Computed values

r²SCAN+rVV10 gives Cd3BeSe4 in P-43m an energy above hull (E_hull) of 37 meV/atom, a crystal binding energy relative to isolated atoms of 3.08 eV per atom and a D_calc of 5.48 g/cm3.

r²SCAN gives cubic calcium hexafluorozirconate an energy above hull (E_hull) of 38 meV/atom, a crystal binding energy relative to isolated atoms of 5.74 eV per atom and a D_calc of 2.62 g/cm3.

r²SCAN+U+rVV10 predicts that CsTiBr3 in C2/m has an energy above hull (E_hull) of 0.0 meV/atom and a D_calc of 4.33 g/cm3.